First-principles data

crystal  space group  method  remark  result
Pb4Ge7C5  Pm  PBEsol  -  volume of the unit cell (16 atoms) 307.9 Å³; volume per atom 19.24 Å³
trigonal VInPF₆  P3  PBEsol  doubtful: two programs disagree under PBEsol  unit cell volume 186.1 Å³; number of atoms in the cell 9
tetragonal Y₃Zn₂Al  P4/mmm  SevenNet-0 (machine-learned potential)  -  volume of the unit cell (Z = 1) 139.0 Å³
monoclinic Cs₂Pd₂NpTe₄  C2/m  r2SCAN+rVV10  -  cell volume (18 atoms) 601.9 Å³
orthorhombic Fe₇Co  Pmmm  PBEsol  -  unit cell volume (8 atoms) 87.25 Å³
orthorhombic PtCoGe₂  Pmc2₁  PBE  -  conventional cell volume 119.8 Å³; number of formula units Z 2
tetragonal KInTe₂  I-42d  SevenNet-0 (machine-learned potential)  -  cell volume (Z = 4) 667.5 Å³
monoclinic Sr₂OsVO₆  C2/m  r2SCAN+U  -  cell volume 240.0 Å³; number of atoms in the cell 20
trigonal Y₂H₂ClI₃  P3m1  HSE06+D3  -  cell volume V (8 atoms) 201.9 Å³
ScAuSb2  P-3m1  r2SCAN+rVV10  -  volume of the unit cell (Z = 1) 95.88 Å³
rock-salt PbTe  Fm-3m  MS2  -  unit-cell volume 268.2 Å³; number of formula units Z 4
SrScO2  P4/mmm  r2SCAN  -  unit cell volume 136.8 Å³; number of formula units Z 2
α-Si₃N₄  -  PET-OMAD-S (machine-learned potential)  -  unit cell volume 295.1 Å³; number of formula units Z 4; volume per atom 10.54 Å³
triclinic As₄OS₃·H₂O  P1  r2SCAN+rVV10  -  cell volume V 215.7 Å³; number of formula units Z 1
In3AlNSb3  P3m1  MACE-MPA-0 (machine-learned potential)  -  volume of the conventional unit cell (8 atoms) 233.9 Å³
tetragonal Cs₂Ba₂AsSb  P4mm  PBEsol  -  cell volume 281.0 Å³; number of formula units Z 1
monoclinic MgZn₃Se₄  Cm  PBE  -  unit cell volume 390.0 Å³; number of formula units Z 2
triclinic MgGe₂O₅  P-1  PBEsol  -  cell volume 162.7 Å³; number of atoms in the cell 16
TiVCu3In3  P4mm  PBEsol  -  unit-cell volume (Z = 1) 127.6 Å³
Ti2SiGe  Cmmm  PBEsol  -  volume of the conventional unit cell 118.6 Å³; number of atoms in the cell 8
orthorhombic Ga₂Sb₂Se₃Te₃  Imm2  PBEsol  -  unit cell volume (20 atoms) 509.2 Å³; volume per atom 25.46 Å³
orthorhombic WRuO₄  Cmmm  PET-MAD-S 1.6 (machine-learned potential)  -  volume of the conventional unit cell 130.6 Å³; number of formula units Z 2; volume per atom 10.89 Å³
tetragonal TbNi₂Si₂  I4/mmm  PBE  -  unit cell volume 151.2 Å³; number of atoms in the cell 10
La4Zn5P  P2/m  r2SCAN  -  unit-cell volume 982.8 Å³; number of formula units Z 4